With HSE06 hybrid DFT, we obtain for tetragonal Cs<sub>2</sub>PtO<sub>2</sub> (I4/mmm, No. 139) a calculated band gap of 2.94 eV.